[GGA-PBEsol] ferroelectric orthorhombic ZrO2 (remark: doubtful: two programs disagree under PBEsol): volume of the conventional unit cell (12 atoms) = 134.6 Å³, volume per atom = 11.22 Å³
[r²SCAN] TaCo7P2 (I4/mmm): volume of the conventional unit cell (20 atoms) = 228.0 Å³
[r²SCAN+rVV10] ScAlP (Pnma): volume of the conventional unit cell (12 atoms) = 199.1 Å³, volume per atom = 16.59 Å³
[GGA-PBE] SrCaF4 (R-3m): volume of the conventional unit cell (hexagonal axes, 18 atoms) = 276.7 Å³
[MACE-MPA-0 (machine-learned potential)] HfTa3C2As2 (P3m1): volume of the conventional unit cell (8 atoms) = 115.7 Å³
[PET-MAD-S 1.6 (machine-learned potential)] Zn6S5Se (P3m1): volume of the conventional unit cell (12 atoms) = 241.1 Å³
[r²SCAN] Ti3Ni4As4 (Pm): volume of the conventional unit cell = 159.2 Å³, number of formula units Z = 1, volume per atom = 14.47 Å³
[r²SCAN] TiTe (Pnma): volume of the conventional unit cell = 172.6 Å³, number of formula units Z = 4